Simulation summary

| crystal | space group | case | method | remark | result | observed |
|---|---|---|---|---|---|---|
| ordered KBr0.25Cl0.75 | Pm-3m | - | PET-OMAD-S (machine-learned potential) | - | shear modulus (Hill average) 9.26 GPa; Young's modulus (Hill average) 23.58 GPa; highest zone-centre vibration of the computed cell 150.5 cm⁻¹; energy of mixing from KCl and KBr in the Fm-3m structure 6.968 meV/atom; Poisson's ratio (Hill average) 0.273; longitudinal speed of sound in a polycrystal 3.635 km/s | - |
| HfSiS | P4/nmm | - | PBEsol | - | shear modulus (Hill average) 102.5 GPa; Young's modulus (Hill average) 250.1 GPa; elastic constant C11 274.9 GPa; elastic constant C12 91.11 GPa; elastic constant C13 86.85 GPa; elastic constant C33 261.5 GPa | - |
| BaAlSi | P-6m2 | same cell size and shape as BaAlGe | PET-OMAD-S (machine-learned potential) | - | shear modulus (Hill average) 33.64 GPa; Young's modulus (Hill average) 79.76 GPa; elastic constant C11 100.9 GPa; elastic constant C12 26.88 GPa; elastic constant C13 18.45 GPa; elastic constant C33 63.08 GPa | - |
| ordered HgSe0.25Te0.75 | P-4m2 | - | Stillinger-Weber (force field) | - | shear modulus (Hill average) 15.21 GPa; Young's modulus (Hill average) 40.96 GPa; elastic constant C11 66.61 GPa; elastic constant C12 29.76 GPa; elastic constant C13 36.85 GPa; elastic constant C33 59.39 GPa | - |
| ThCr2Si2-type LaCo2Si2 | I4/mmm | - | PET-OMAD-S (machine-learned potential) | - | shear modulus (Hill average) 82.04 GPa; Young's modulus (Hill average) 202.1 GPa; elastic constant C11 239.5 GPa; elastic constant C12 94.15 GPa; elastic constant C13 87.03 GPa; elastic constant C33 149.0 GPa | - |
| HgF2 | Fm-3m | - | PET-OMAD-S (machine-learned potential) | - | shear modulus (Hill average) 6.97 GPa; Young's modulus (Hill average) 20.46 GPa; elastic constant C11 143.8 GPa; elastic constant C12 85.25 GPa; elastic constant C44 1.00 GPa; Poisson's ratio (Hill average) 0.467 | - |
| MgGeO2 | R-3m | - | SevenNet-0 (machine-learned potential) | - | shear modulus (Hill average) 41.64 GPa; Young's modulus (Hill average) 113.4 GPa; elastic constant C11 213.4 GPa; elastic constant C12 51.72 GPa; elastic constant C13 107.3 GPa; elastic constant C33 321.2 GPa | - |
| ZrSnS4 | I-4 | - | PET-OMAD-S (machine-learned potential) | - | shear modulus (Hill average) 6.20 GPa; Young's modulus (Hill average) 15.69 GPa; elastic constant C11 17.77 GPa; elastic constant C12 2.94 GPa; elastic constant C13 11.52 GPa; elastic constant C33 21.24 GPa | - |
| Ag3Pb | Pm-3m | - | PET-OMAD-S (machine-learned potential) | - | shear modulus (Hill average) 17.92 GPa; Young's modulus (Hill average) 49.90 GPa; highest zone-centre vibration of the computed cell 125.8 cm⁻¹; energy of mixing from Pb and Ag in the Fm-3m structure 96.51 meV/atom; Poisson's ratio (Hill average) 0.392; longitudinal speed of sound in a polycrystal 2.976 km/s | - |
| In3P2Sb | Imm2 | - | PET-OMat-S (machine-learned potential) | - | shear modulus (Hill average) 26.48 GPa; Young's modulus (Hill average) 67.23 GPa; Poisson's ratio (Hill average) 0.269; Vickers hardness (empirical estimate) 3.998 GPa; longitudinal speed of sound in a polycrystal 4.114 km/s; transverse speed of sound in a polycrystal 2.311 km/s | - |
| B2NAs | P-4m2 | -1% biaxial strain parallel to (001) | PBEsol | - | shear modulus (Hill average) 178.8 GPa; Young's modulus (Hill average) 421.5 GPa; elastic constant C11 463.9 GPa; elastic constant C12 63.62 GPa; elastic constant C13 112.1 GPa; elastic constant C33 468.1 GPa | - |
| TaTiGe2Si2 | F222 | - | PET-MAD-S 1.6 (machine-learned potential) | - | shear modulus (Hill average) 106.6 GPa; Young's modulus (Hill average) 255.4 GPa; Poisson's ratio (Hill average) 0.198; longitudinal speed of sound in a polycrystal 5.971 km/s; transverse speed of sound in a polycrystal 3.663 km/s; elastic Debye temperature 488.2 K | - |
| PdAuCu2Sn4 | P2/m | m/n superlattice, m = 1, n = 1 | PET-MAD-S 1.6 (machine-learned potential) | - | shear modulus (Hill average) 25.14 GPa; Young's modulus (Hill average) 68.47 GPa; highest zone-centre vibration of the computed cell 230.5 cm⁻¹ | - |
| NaCl-type BaS | - | - | LDA | - | shear modulus (Hill average) 27.57 GPa; Young's modulus (Hill average) 70.11 GPa; elastic constant C11 116.9 GPa; elastic constant C12 18.15 GPa; elastic constant C44 18.27 GPa | - |
| YRu2Si2 | I4/mmm | - | PET-OMAD-S (machine-learned potential) | - | shear modulus (Hill average) 72.28 GPa; Young's modulus (Hill average) 186.4 GPa; elastic constant C11 258.5 GPa; elastic constant C12 96.65 GPa; elastic constant C13 107.2 GPa; elastic constant C33 198.1 GPa | - |
| B1 ZnO | - | - | PBE | - | shear modulus (Hill average) 61.82 GPa; Young's modulus (Hill average) 165.2 GPa; elastic constant C11 221.5 GPa; elastic constant C12 140.8 GPa; elastic constant C44 82.31 GPa | ZnO (P63mc): shear modulus 47 GPa, Young's modulus 124 GPa (298 K) |
| calcite-type GaBO3 | - | - | PET-OMAD-S (machine-learned potential) | - | shear modulus (Hill average) 104.5 GPa; Young's modulus (Hill average) 266.4 GPa; elastic constant C11 429.4 GPa; elastic constant C12 156.1 GPa; elastic constant C13 95.45 GPa; elastic constant C33 280.1 GPa | - |
| HfNb3N4 | P-6m2 | - | PET-MAD-S 1.6 (machine-learned potential) | - | shear modulus (Hill average) 181.9 GPa; Young's modulus (Hill average) 438.4 GPa; elastic constant C11 497.9 GPa; elastic constant C12 163.2 GPa; elastic constant C13 82.98 GPa; elastic constant C33 574.5 GPa | - |
| InGaNSb | R3m | - | MACE-MPA-0 (machine-learned potential) | - | shear modulus (Hill average) 20.58 GPa; Young's modulus (Hill average) 54.89 GPa; elastic constant C11 79.56 GPa; elastic constant C12 39.21 GPa; elastic constant C13 39.69 GPa; elastic constant C33 103.0 GPa | - |
| YP | Fm-3m | - | PET-OMAD-S (machine-learned potential) | - | shear modulus (Hill average) 57.40 GPa; Young's modulus (Hill average) 142.9 GPa; elastic constant C11 220.3 GPa; elastic constant C12 29.84 GPa; elastic constant C44 40.39 GPa; highest zone-centre vibration of the computed cell 284.8 cm⁻¹ | - |
| rock salt NaBr | Fm-3m | - | PBE | - | shear modulus (Hill average) 11.35 GPa; Young's modulus (Hill average) 28.56 GPa; elastic constant C11 39.22 GPa; elastic constant C12 9.91 GPa; elastic constant C44 9.56 GPa | shear modulus 11.41 GPa (rock salt, 300 K, Hill average of single-crystal constants, ultrasonic pulse), Young's modulus 28 GPa (cubic, polycrystal, 293 K), C11 38.7 GPa (rock-salt, single crystal, 293 K), C12 9.7 GPa (rock-salt, single crystal, 293 K), C44 9.7 GPa (rock-salt, single crystal, 293 K) |
| rock-salt RbF | Fm-3m | - | PET-OMAD-S (machine-learned potential) | - | shear modulus (Hill average) 14.91 GPa; Young's modulus (Hill average) 38.10 GPa; elastic constant C11 58.90 GPa; elastic constant C12 13.37 GPa; elastic constant C44 11.16 GPa; Poisson's ratio (Hill average) 0.278 | shear modulus 12.84 GPa (rock salt, 295 K, Hill average of single-crystal constants, ultrasonic pulse), Young's modulus 33.35 GPa (NaCl structure, polycrystal, 298 K, Voigt-Reuss-Hill average of single-crystal constants, from single-crystal elastic constants), C11 55.09 GPa (NaCl type, single crystal, 300 K, adiabatic), C12 12.5 GPa (rock salt, single crystal), C44 9.6 GPa (rocksalt, low-temperature limit), Poisson's ratio 0.299 (rock salt, 295 K, Hill average of single-crystal constants, ultrasonic pulse) |
| Al2S3 | Cc | - | PET-OMAD-S (machine-learned potential) | - | shear modulus (Hill average) 26.73 GPa; Young's modulus (Hill average) 63.58 GPa; Poisson's ratio (Hill average) 0.189; longitudinal speed of sound in a polycrystal 5.448 km/s; transverse speed of sound in a polycrystal 3.373 km/s; elastic Debye temperature 399.9 K | - |
| Pb4Al2TaNbO12 | I4/mmm | - | MACE-MPA-0 (machine-learned potential) | - | shear modulus (Hill average) 93.64 GPa; Young's modulus (Hill average) 236.8 GPa; elastic constant C11 300.0 GPa; elastic constant C12 104.0 GPa; elastic constant C13 114.4 GPa; elastic constant C33 247.9 GPa | - |
| PtAu | P4/mmm | - | PET-MAD-S 1.6 (machine-learned potential) | doubtful: it relaxed to a cell whose proportions differ from the given one's by over 8% | shear modulus (Hill average) 36.20 GPa; Young's modulus (Hill average) 101.5 GPa; elastic constant C11 215.2 GPa; elastic constant C12 150.5 GPa; elastic constant C13 153.7 GPa; elastic constant C33 200.6 GPa | - |
| Sc2AlN3 | I4/mmm | - | PBEsol | - | shear modulus (Hill average) 166.9 GPa; Young's modulus (Hill average) 398.8 GPa; elastic constant C11 448.4 GPa; elastic constant C12 67.86 GPa; elastic constant C13 130.0 GPa | - |
| ordered Sc0.5In0.5N | I-42d | - | PET-OMat-S (machine-learned potential) | - | shear modulus (Hill average) 45.40 GPa; Young's modulus (Hill average) 121.5 GPa; elastic constant C11 162.4 GPa; elastic constant C12 103.8 GPa; elastic constant C13 108.2 GPa; elastic constant C33 164.6 GPa | - |
| NaCuVN2 | P-4m2 | - | PET-OMat-S (machine-learned potential) | - | shear modulus (Hill average) 33.22 GPa; Young's modulus (Hill average) 87.23 GPa; elastic constant C11 172.8 GPa; elastic constant C12 94.76 GPa; elastic constant C13 28.62 GPa; elastic constant C33 102.5 GPa | - |
| ordered Mg0.75Zn0.25O | Pm-3m | -3% biaxial strain parallel to (001) | PBEsol | - | shear modulus (Hill average) 121.8 GPa; Young's modulus (Hill average) 300.9 GPa; energy relative to the unstrained cell 19.55 meV/atom; mean in-plane stress, positive in tension -11.26 GPa; Poisson's ratio (Hill average) 0.235 | - |
| B2 CsI | - | - | PBEsol | - | shear modulus (Hill average) 7.87 GPa; Young's modulus (Hill average) 19.58 GPa; elastic constant C11 24.80 GPa; elastic constant C12 6.71 GPa; elastic constant C44 7.17 GPa; Poisson's ratio (Hill average) 0.244 | shear modulus 7.1 GPa (cubic, 293 K, polycrystal average from single-crystal data), Young's modulus 18 GPa (cubic, 293 K, polycrystal average from single-crystal data), C11 24.5 GPa (CsCl type, single crystal, 298 K), C12 6.7 GPa (CsCl type, single crystal, 298 K), C44 6.29 GPa (CsCl type, single crystal, 298 K, adiabatic), Poisson's ratio 0.268 (CsCl structure, polycrystal, 298 K, Voigt-Reuss-Hill average of single-crystal constants, from single-crystal elastic constants) |
| CoCuAg2 | P4/mmm | - | EAM (force field) | - | shear modulus (Hill average) 43.16 GPa; Young's modulus (Hill average) 117.0 GPa; elastic constant C11 206.3 GPa; elastic constant C12 81.14 GPa; elastic constant C13 120.3 GPa; elastic constant C33 158.3 GPa | - |
| 1T-SnSe2 | - | - | PBE+D3(BJ) | - | shear modulus (Hill average) 19.24 GPa; Young's modulus (Hill average) 48.75 GPa; elastic constant C11 102.3 GPa; elastic constant C12 28.53 GPa; elastic constant C13 18.90 GPa; elastic constant C33 31.45 GPa | - |